Simulation summary

r2SCAN gives Pt6CdSn (P4/mmm) a Pt 5d electron count per atom (filled states) of 9.1, an EF-referenced center of mass of the occupied Pt 5d partial DOS of -3.11 eV, a Cd 4d electron count per atom (filled states) of 10, an EF-referenced center of mass of the occupied Cd 4d partial DOS of -8.75 eV, a Sn 5s electron count per atom (filled states) of 1.5 and an EF-referenced center of mass of the occupied Sn 5s partial DOS of -7.87 eV.
r²SCAN+DMFT at 600 K with a fixed double counting gives MoZn3 (Pm-3m) a proportion of states on the magnetic ions at the poorer edge of the DMFT band gap, defined as 0 if the gap is absent or set by a broad band of 0.00 %.
r²SCAN with HSE06 band edges gives S on the P site (SP) in CdGaPS (R3m) (at the allowed chemical potentials that minimize its formation energy) a formation energy E_f of the defect with charge +1 for a Fermi level at the top of the valence band of -0.96 eV and a formation energy E_f of the defect with charge 0 for a Fermi level at the top of the valence band of 1.15 eV.
r²SCAN+rVV10 shifted to the HSE06 gap predicts that Rb2PaI5F (I4mm) has a refractive index at 589 nm (E ⊥ c) of 1.84 and a nc(589 nm) of 1.81.
r2SCAN gives CaScZn10 (Pmmm) an absorptive part of the interband relative permittivity at 3 eV of 20 and an absorptive part of the interband relative permittivity at 5 eV of 6.2.
r²SCAN+rVV10 predicts that Ba2N2S (C2/c) has an energy offset ΔE to the next same-spin valence band of 0.15 eV.
HSE06 + spin-orbit coupling gives holes in spinel MgGa2O4 (Fd-3m) a Seebeck coefficient α for a doping density of 1e+18/cm³ at 900 K of 921 μV K⁻¹, a Seebeck coefficient α for a doping density of 1e+19/cm³ at 900 K of 722 μV K⁻¹, a Seebeck coefficient α for a doping density of 1e+20/cm³ at 900 K of 524 μV K⁻¹ and a Seebeck coefficient α for a doping density of 1e+21/cm³ at 900 K of 325 μV K⁻¹.
r²SCAN+U predicts that ordered PuI0.5Cl1.5 (C2/m) has a width of the fully spin-polarized energy window below the VBM of 4.00 eV and a CBM offset between the two spin channels of 0.87 eV.
r²SCAN + spin-orbit coupling gives hole carriers in KVO2(SeO4)·3H2O (P21) (remark: The holes are so heavy that they may hop rather than move in bands, which the calculation assumes) a Seebeck coefficient α for a doping density of 1e+18/cm³ at 600 K of 800 μV K⁻¹, a Seebeck coefficient α for a doping density of 1e+19/cm³ at 600 K of 602 μV K⁻¹, a Seebeck coefficient α for a doping density of 1e+20/cm³ at 600 K of 403 μV K⁻¹ and a Seebeck coefficient α for a doping density of 1e+21/cm³ at 600 K of 199 μV K⁻¹.
r2SCAN predicts that CsAg(SeO4)2 (C2/m) has a Cs 5p electron count per atom (filled states) of 6.0, a barycentre of the filled part of the Cs 5p band referenced to the valence band edge Ev of -4.85 eV, an Ag 4d electron count per atom (filled states) of 9.1, a barycentre of the filled part of the Ag 4d band referenced to the valence band edge Ev of -3.57 eV, a Se 4p electron count per atom (filled states) of 1.4 and a barycentre of the filled part of the Se 4p band referenced to the valence band edge Ev of -5.09 eV.
r2SCAN gives PaPt3 (P63/mmc) a ρλ product along the least favorable axis of 30.0 ×10⁻¹⁶ Ω m².
r2SCAN gives the (010) surface plane of ScWB4 (Cmmm) a WF of 4.1 eV.
r2SCAN gives CaNbF6 (C2) an average Bader charge of Ca of 1.72 e, an average Bader charge of Nb of 2.75 e and an average Bader charge of F of -0.74 e.
r2SCAN predicts that Sc5Si6 (Cmmm) has an average volume per atom of 18 Å³ per atom.
r2SCAN predicts that V12MoGe3 (Pmmm) has a lightness (L*) of 82, an a* coordinate in CIELAB color space of 1, a b* coordinate in CIELAB colour space of 1 and a CIELAB chroma of 1.
AM05 predicts that KCd2AlS4 (I-42m) has a harmonic mean of the directional hole effective masses of 1.250 m_e.
PBEsol predicts that Ba3SSe2 (Immm) has an E_f of -2.1 eV/atom.
r²SCAN+rVV10 predicts that Ta2VSe6 (C2/m) has a maximum integrated spin magnetization within an atomic sphere of 1.94 μB.
r2SCAN gives YCu4Au (F-43m) an unscreened Drude plasma energy of 3.69 eV, a lowest-energy plasmon of 10.07 eV, a total solar absorptance of an opaque surface of 39 %, a daylight transmission at 10 nm thickness of 23 % and a mean imaginary part of the interband dielectric function from 800 to 2500 nm of 35.
PBEsol gives Ti2Al3 (C2/m) a bulk modulus K of 117 GPa.
r2SCAN predicts that NiTeS2 (R-3m) has an E_f of -0.2 eV/atom.
r2SCAN predicts that Al4Ge3O12 (P21212) has an average volume per atom of 10 Å³ per atom.
HSE06 gives NaBiSe2 (P41212) a theoretical min. direct gap of 1.26 eV.
r2SCAN gives the (001) surface plane of Sc3RhC4 (Immm) (outermost layer Sc, subsurface 2 C) a WF of 1.9 eV.
r2SCAN predicts that RaTcH9 (P63/mmc) has an average volume of radium atoms by Bader partitioning of 30.4 Å3, an average volume of technetium atoms by Bader partitioning of 12.9 Å3 and an average volume of hydrogen atoms by Bader partitioning of 8.7 Å3.
PBEsol predicts that Nb2Ga (P-62m) has an electronic density of states near the Fermi level (within about 0.2 eV) of 0.647 states/eV per atom.
r2SCAN predicts that Mg2Ag8Zn (Imm2) has an Ag-4d N(EF) per eV per Ag atom of 0.035 and a Zn-3d N(EF) per eV per Zn atom of 0.004.
r2SCAN gives Mg5Rh6Si (Cmmm) a shear modulus of 77.4 GPa, a modulus of elasticity of 197 GPa, a lateral contraction ratio ν of 0.27, a theoretical density of 7.47 g/cm3, a bulk modulus of 142 GPa and a universal anisotropy index (5G_V/GR + KV/KR − 6) of 0.02.
r2SCAN gives YbAuCd (Pnma) an absorptive part of the interband relative permittivity at 0.5 eV of 95, an absorptive part of the interband relative permittivity at 0.75 eV of 70, an absorptive part of the interband relative permittivity at 1 eV of 41, an absorptive part of the interband relative permittivity at 1.25 eV of 34, an absorptive part of the interband relative permittivity at 1.5 eV of 23 and an absorptive part of the interband relative permittivity at 2 eV of 14.
r²SCAN shifted to the HSE06 gap predicts that Am(BF4)2 (C2/m) has an E_onset (direct absorption, α = 1/μm) of 3.87 eV, a theoretical E_onset − Eg of 0.53 eV, an E_onset (direct absorption, α = 10/μm) of 5.09 eV, a direct contribution to the absorption coefficient at 589 nm of 0.00 per μm and a limiting efficiency of a 0.5-micrometre-thick solar cell based on the direct absorption spectrum of 0.5 %.
r2SCAN predicts that ZnCd2HgS4 (P-42m) has an electron band mass of 0.13 m_e.
PET-OMAD-S (machine-learned potential) predicts that Zn2SnSiAs4 (I-42m) has an E_f of -0.1 eV/atom.